formula  symmetry  system  method  maximum first-shell bond length around tungsten [Å]  mean lateral strain ε_lat [%]
WTi2Al3  Amm2  -1.2% uniaxial strain along [001]  r²SCAN  2.881  0.462